Computed values

Fe₂PtPd₃Ir₂ intermetallic (Pmmm) was studied in r²SCAN, where its net magnetic moment μ equals 1.16 μB/atom. Zr3TaCr8 (R3m) was studied in r²SCAN, where its net magnetic moment μ equals 0.00 μB/atom. Within r²SCAN, BaVSe₂S (Amm2) is found to have a net magnetic moment μ of 0.20 μB/atom. Within r²SCAN+rVV10, Pu2PCl2 (R-3m) is found to have a net magnetic moment μ of 0.00 μB/atom. Na₄AlNH₄ (Cmc2₁) was studied in r²SCAN+rVV10, where its net magnetic moment μ equals 0.00 μB/atom. Within r²SCAN, CrRuIr₂ intermetallic (P4/mmm) is found to have a net magnetic moment μ of 0.22 μB/atom. Within r²SCAN+rVV10, Sn₂SiO₄ (P1̄) is found to have a net magnetic moment μ of 0.00 μB/atom. Within LAK, the niobium tantalum titanium oxide NbTaTi₂O₈ (C222) is found to have a net magnetic moment μ of 0.16 μB/atom. the magnesium zinc oxide MgZn₂O₃ (Cmc2₁) was studied in HSE06+D3, where its net magnetic moment μ equals 0.00 μB/atom. the rubidium ruthenium oxide Rb₄RuO₄ (C2/m) was studied in PBEsol, where its net magnetic moment μ equals 0.22 μB/atom. LaCoPN (P4/nmm) was studied in r²SCAN, where its net magnetic moment μ equals 0.14 μB/atom. Within HSE06, PbTi2O6 (P-31m) is found to have a net magnetic moment μ of 0.00 μB/atom. Within r²SCAN+rVV10, CoGa2VTe6 (C2) (remark: the magnetic order is undecided) is found to have a net magnetic moment μ of 0.00 μB/atom. Within HSEsol, Al₃₂Sb₁₆P₁₅N (I4̄) is found to have a net magnetic moment μ of 0.00 μB/atom. Within HSE06, a (101̄0)-cut slab of Mg₂Eu intermetallic (about 11 Å thick, with yttrium in place of the outermost europium) is found to have a net magnetic moment μ of 1.23 μB/atom. Within r²SCAN, MoN2 (P63/mmc) is found to have a net magnetic moment μ of 0.00 μB/atom. Within r²SCAN, Ni3AuN (Pm-3m) is found to have a net magnetic moment μ of 0.17 μB/atom. K4GdNp3O12 (C2/m) was studied in r²SCAN+U, where its net magnetic moment μ equals 0.45 μB/atom. Zr5Sb3 (P63/mcm) was studied in r²SCAN, where its net magnetic moment μ equals 0.17 μB/atom. Within r²SCAN, Cu2Sc3AlO8 (R-3m) is found to have a net magnetic moment μ of 0.14 μB/atom. the rubidium nickel vanadium sulfide Rb₂NiVS₄ (Fddd) was studied in r²SCAN+rVV10, where its net magnetic moment μ equals 0.00 μB/atom. Within r²SCAN+rVV10, Np2O3Cl4 (P-1) is found to have a net magnetic moment μ of 0.00 μB/atom. the iron boride Fe₃B (I4̄2m) (-3.6% biaxial strain parallel to (100)) was studied in PBEsol, where its net magnetic moment μ equals 1.19 μB/atom. Within BLYP+SOC, LuScTi₄Co₆ intermetallic (I4/mmm) is found to have a net magnetic moment μ of 0.32 μB/atom. Within r²SCAN, Sr2CuF6 (I4/mmm) is found to have a net magnetic moment μ of 0.00 μB/atom. the lanthanum magnesium germanide La₃Mg₄Ge₄ (Immm) was studied in r²SCAN, where its net magnetic moment μ equals 0.06 μB/atom. Within r²SCAN+U, the copper oxide CuO (P4₂/mmc) is found to have a net magnetic moment μ of 0.00 μB/atom. V₂CAs (P6₃/mmc) was studied in revTPSS, where its net magnetic moment μ equals 0.00 μB/atom. the sodium barium technetium oxide Na₂Ba₄Tc₂O₁₁ (Amm2) was studied in r²SCAN, where its net magnetic moment μ equals 0.11 μB/atom. Within r²SCAN, Sr₂Fe₄GeP₃ (Amm2) is found to have a net magnetic moment μ of 0.00 μB/atom. Within r²SCAN+rVV10, InSbSeS₂ (Pnma) is found to have a net magnetic moment μ of 0.00 μB/atom. Within r²SCAN+rVV10, NbV2Se4S2 (P3m1) is found to have a net magnetic moment μ of 0.09 μB/atom.